Calculated properties

| formula | space group | functional | unit-cell volume (14 atoms) [Å³] |
|---|---|---|---|
| YRe4Si2 | P4_2/mnm | DFT (r2SCAN) | 223.4 |